Computed values

According to r²SCAN+rVV10 with HSE06 band edges, the orthorhombic Ag2BaSnSe4(001)/cubic NaF(100) interface has a valence band offset Ev(film) − Ev(substrate) of 3.85 eV and a conduction band offset Ec(film) − Ec(substrate) of -4.11 eV. According to r²SCAN and HSE06, Ir1 La1 O6 Y1 [P-31c] has a vibrational frequency with the highest IR intensity of 531 cm⁻¹, an intensity of the strongest IR band of 2752 km/mol, a total integrated IR intensity of 11794 km/mol and a highest polar LO phonon frequency of 706 cm⁻¹. According to PBEsol, Al2 Cu1 [I41/amd] has a softest optical mode frequency at q = 0 (negative if unstable) of 18.99 cm⁻¹. At the r2SCAN level, Be1 N2 W1 [P63mc] shows a calculated band-gap energy of 1.37 eV. According to r2SCAN, Hf2 In3 Ir2 Zr1 [Amm2] has a volume-normalised absorption cross-section of a small spherical particle in water over 400–700 nm of 13 μm²/μm³ and a volume-normalised absorption cross-section of a small spherical particle in water over 700–1350 nm of 4.1 μm²/μm³. According to r²SCAN with spin–orbit coupling, n-type carriers in ordered Mg0.5Zn0.5Te [P3m1] has a peak thermoelectric power factor per relaxation time at room temperature of 1.6 ×10¹⁰ W/(m K² s), a peak thermoelectric power factor per relaxation time at 600 K of 6.2 ×10¹⁰ W/(m K² s) and a peak thermoelectric power factor per relaxation time at 900 K of 21 ×10¹⁰ W/(m K² s). According to r²SCAN with spin–orbit coupling, n-type carriers in B1 Hf1 Rh3 [Pm-3m] (remark: The undoped crystal's own electrons and holes change the coefficient by 10 μV/K or more up to 10¹⁹ per cm³ at 300 K, up to 10²⁰ at 600 K and up to 10²⁰ at 900 K, and the second set's often at heavier doping and lower temperature too. Those values hang on the gap, and on giving electrons and holes the same relaxation time. r2SCAN usually makes a gap too narrow. HSE06 gives these bands a gap of 0.11 eV) has a S at carrier concentration 1e+18 cm⁻³ and T = 300 K of -5 μV/K, a S at carrier concentration 1e+19 cm⁻³ and T = 300 K of -49 μV/K and a S at carrier concentration 1e+20 cm⁻³ and T = 300 K of -56 μV/K. According to r2SCAN, Cu1 S1 Sc3 [Cmcm] has a ⟨q_Bader⟩(Sc) of 1.37 e, a ⟨q_Bader⟩(Cu) of -2.32 e and a ⟨q_Bader⟩(S) of -1.80 e. At the r²SCAN with spin–orbit coupling level, AuGe2S2 [C2/m] (remark: The undoped crystal's own electrons and holes change the coefficient by 10 μV/K or more up to 10²¹ per cm³ at 300 K, up to 10²¹ at 600 K and up to 10²¹ at 900 K, and the second set's often at heavier doping and lower temperature too. Those values hang on the overlap, and on giving electrons and holes the same relaxation time. r2SCAN can close a real gap. HSE06 gives these bands no gap) shows a thermopower of the undoped material at room temperature assuming DOS-proportional scattering of -18 μV/K, a thermopower of the undoped material at 600 K assuming DOS-proportional scattering of -54 μV/K and a thermopower of the undoped material at 900 K assuming DOS-proportional scattering of -54 μV/K. According to r²SCAN+rVV10, a-Ta0.55Al0.18Nb0.16Hf0.11O2.265 (remark: a learned potential made the glass) has an average Born effective charge of Al of 3.30 e, an average Born effective charge of Hf of 5.30 e, an average Born effective charge of Nb of 5.83 e, an average Born effective charge of O of -2.33 e and an average Born effective charge of Ta of 5.83 e. At the BEEF-vdW level, NaBeP [P63/mmc] shows an average volume per atom of 17.2 A^3/atom. According to r2SCAN, Ba2ZnRuO6 [Fm-3m] has an unscreened Drude plasma frequency ħω_p of 1.31 eV, a lowest plasmon energy of 0.65 eV, a transparency window width above the plasmon energy of 0.88 eV, a total solar absorptance of an opaque surface of 75 %, a light transmittance τv of a 10 nm layer of 57 % and an average imaginary part of the interband relative permittivity (800–2500 nm) of 0.60. According to MN15-L, Hg1 Mg2 Te4 Zn1 [Pmm2] ((100)-plane biaxial strain: +0.8%) has a calculated lowest direct band-gap energy E_dir of 1.347 eV. According to r2SCAN, Cd3 Se7 Zn4 [R3m] has a hole eff. mass (directional harmonic avg.) of 0.350 mₑ. At the r2SCAN level, SrHf2Pt2 [I4/mmm] shows an ωp of 3.36 eV, a square root of the mean-square Fermi velocity of 4.27 ×10⁵ m/s, an electrical resistivity times electron MFP of 20.1 ×10⁻¹⁶ Ω m², a smallest principal plasma frequency of 2.99 eV, an ωp,max of 3.53 eV and a ρλ product along the best axis of 18.6 ×10⁻¹⁶ Ω m². At the Meep, on r²SCAN level, Fe1 Si1 Y1 [P4/nmm] (gap: HSE06, wavelength: 365, period: 100, width: 30, height: 150) shows a polarization extinction ratio (PER) of the wire grid at 365 nm of 18.5 dB and a wire-grid transmittance T at λ = 365 nm of 67 %. At the r²SCAN with spin–orbit coupling level, holes in Ag2 Cu1 P1 S4 [I-4] shows a peak thermoelectric power factor per relaxation time at room temperature of 34 ×10¹⁰ W/(m K² s), a peak thermoelectric power factor per relaxation time at 600 K of 58 ×10¹⁰ W/(m K² s) and a peak thermoelectric power factor per relaxation time at 900 K of 64 ×10¹⁰ W/(m K² s). At the r2SCAN level, NbCoNi2 [Amm2] shows a modulus of rigidity (G) of 101 GPa, an E of 262 GPa, a Poisson's ratio σ of 0.29, a density of 9.34 g/cm³, a B of 210 GPa and an AU of 0.14. According to r2SCAN, As1 Ni1 Ta1 [Pnma] has a DOS at the Fermi level of 0.12 per eV per atom. According to RPBE, the (010) face of Co1 Pd1 [Cmcm] has a RPBE-calculated hydrogen adsorption energy ΔE_H* of -0.12 eV, a RPBE-calculated sulfur adsorption energy ΔE_S* of -1.38 eV and a RPBE adsorption energy of H relative to that of S of 1.25 eV. At the r²SCAN with HSE06 band edges level, a N_O center in Al10 O16 Zn1 [R3m] (9b (0.15, 0.85, 0.27)) (remark: further charges may be stable) shows a ZPL energy for electron capture by the 0 charge state of 4.37 eV, a relaxation energy E_rel (electron capture, initial charge 0) of 1.52 eV, a mean energy of the phonons coupled to electron capture by a center of charge 0 of 77 meV, a lower bound on the Huang–Rhys factor S for electron capture in charge state 0 of 19.7, a classical electron capture barrier ΔEb (initial charge 0) of 1.33 eV and an Eem (radiative e⁻ capture, initial charge 0) of 2.85 eV. At the r2SCAN level, F3 H1 Na4 [Pm-3m] shows a closest Na–F contact distance of 2.32 Å and a closest Na–H contact distance of 2.32 Å. At the r2SCAN level, Co3 Fe1 Y2 [P63/mmc] shows an ε2^inter(0.5 eV) of 61, an ε2^inter(0.75 eV) of 44, an ε2^inter(1 eV) of 43, an ε2^inter(1.25 eV) of 37, an ε2^inter(1.5 eV) of 31 and an ε2^inter(2 eV) of 22. At the HSE06 level, Tl2MgRh3F12 [R-3m] shows a calculated single-spin-channel band gap of 3.52 eV.